First-principles data

Compound	Space group	Method	non-SOC r2SCAN band gap [eV]
hexagonal Mg(SH)Cl	#186	r²SCAN	4.20
triclinic KAu(IO3)4	#1	r²SCAN	2.56